DFT results

Calculations on CaGeN2 (Pna21) with a learned potential, quasi-harmonic to first order, at constant pressure, on a structure that the potential relaxed and DFT didn't yield a constant-pressure heat capacity at 300 K from a machine-learning potential of 73.6 J/(mol K).
With PET-OMAD-S (machine-learned potential), we obtain for Rb3KCl4 (Pm-3m) an orientation-averaged linear thermal expansion coefficient αL(300 K) of 39.16 ×10⁻⁶ K⁻¹, a thermodynamic Grüneisen parameter γth at 300 K of 1.643, a CP(T = 300 K) of 207.20 J/(mol K) and an absolute entropy at 298.15 K of 374.96 J/(mol K).